Calculated properties

PdGa6Al (space group C2/m) by r²SCAN => ε2^inter(3 eV) 14, ε2^inter(5 eV) 5.5
WPt6In (space group P4/mmm) by r²SCAN => ε2^inter(3 eV) 20, ε2^inter(5 eV) 6.9
SrSnSi (space group C2/m) by r²SCAN => ε2^inter(0.5 eV) 2.1, ε2^inter(0.75 eV) 5.2, ε2^inter(1 eV) 7.1, ε2^inter(1.25 eV) 15, ε2^inter(1.5 eV) 16, ε2^inter(2 eV) 15
MgAu2Ga2 (space group P63/mmc) by r²SCAN => ε2^inter(3 eV) 9.1, ε2^inter(5 eV) 4.1